Simulation summary

HSE06 + spin-orbit coupling run on ZnSe (space group R3m, #160), negative charge carriers (e⁻) finished: thermoelectric power (TEP) at 900 K with doping of 1e+18 per cubic centimetre = -385 uV/K, thermoelectric power (TEP) at 900 K with doping of 1e+19 per cubic centimetre = -198 uV/K, thermoelectric power (TEP) at 900 K with doping of 1e+20 per cubic centimetre = -67 uV/K
HSE06 + spin-orbit coupling run on cubic GeSe, valence-band holes finished: thermoelectric power (TEP) at 900 K with doping of 1e+18 per cubic centimetre = 73 uV/K, thermoelectric power (TEP) at 900 K with doping of 1e+19 per cubic centimetre = 151 uV/K, thermoelectric power (TEP) at 900 K with doping of 1e+20 per cubic centimetre = 145 uV/K
r2SCAN + spin-orbit coupling run on tetragonal double perovskite Ba2HoTaO6, negative charge carriers (e⁻) finished: thermoelectric power (TEP) at 900 K with doping of 1e+18 per cubic centimetre = -738 uV/K, thermoelectric power (TEP) at 900 K with doping of 1e+19 per cubic centimetre = -540 uV/K, thermoelectric power (TEP) at 900 K with doping of 1e+20 per cubic centimetre = -344 uV/K, thermoelectric power (TEP) at 900 K with doping of 1e+21 per cubic centimetre = -162 uV/K
HSE06 + spin-orbit coupling run on Sr2CdAs2 (space group Cmc21), holes finished: thermoelectric power (TEP) at 900 K with doping of 1e+18 per cubic centimetre = 618 uV/K, thermoelectric power (TEP) at 900 K with doping of 1e+19 per cubic centimetre = 423 uV/K, thermoelectric power (TEP) at 900 K with doping of 1e+20 per cubic centimetre = 239 uV/K, thermoelectric power (TEP) at 900 K with doping of 1e+21 per cubic centimetre = 101 uV/K
HSE06 + spin-orbit coupling run on pyrite-type SiAs2 (space group Pa-3, #205), negative charge carriers (e⁻) finished: thermoelectric power (TEP) at 900 K with doping of 1e+18 per cubic centimetre = 12 uV/K, thermoelectric power (TEP) at 900 K with doping of 1e+19 per cubic centimetre = 12 uV/K, thermoelectric power (TEP) at 900 K with doping of 1e+20 per cubic centimetre = 12 uV/K, thermoelectric power (TEP) at 900 K with doping of 1e+21 per cubic centimetre = -2 uV/K
HSE06 + spin-orbit coupling run on PbGe4O9 (space group C2), electrons finished: thermoelectric power (TEP) at 900 K with doping of 1e+18 per cubic centimetre = -756 uV/K, thermoelectric power (TEP) at 900 K with doping of 1e+19 per cubic centimetre = -558 uV/K, thermoelectric power (TEP) at 900 K with doping of 1e+20 per cubic centimetre = -359 uV/K, thermoelectric power (TEP) at 900 K with doping of 1e+21 per cubic centimetre = -161 uV/K
r2SCAN + spin-orbit coupling run on MoAl3 (space group C2/m, #12), valence-band holes (remark: The undoped crystal's own electrons and holes change the coefficient by 10 μV/K or more up to 10²⁰ per cm³ at 300 K, up to 10²¹ at 600 K and up to 10²¹ at 900 K, and the second set's often at heavier doping and lower temperature too. Those values, of which some even have their sign reversed, hang on the overlap, and on giving electrons and holes the same relaxation time. HSE06 gives these bands a gap of 0.09 eV) finished: thermoelectric power (TEP) at 900 K with doping of 1e+18 per cubic centimetre = -81 uV/K, thermoelectric power (TEP) at 900 K with doping of 1e+19 per cubic centimetre = -78 uV/K, thermoelectric power (TEP) at 900 K with doping of 1e+20 per cubic centimetre = -50 uV/K, thermoelectric power (TEP) at 900 K with doping of 1e+21 per cubic centimetre = 68 uV/K
HSE06 + spin-orbit coupling run on AgAl5Te8 (space group P-42m, #111), valence-band holes finished: thermoelectric power (TEP) at 900 K with doping of 1e+18 per cubic centimetre = 726 uV/K, thermoelectric power (TEP) at 900 K with doping of 1e+19 per cubic centimetre = 528 uV/K, thermoelectric power (TEP) at 900 K with doping of 1e+20 per cubic centimetre = 330 uV/K, thermoelectric power (TEP) at 900 K with doping of 1e+21 per cubic centimetre = 132 uV/K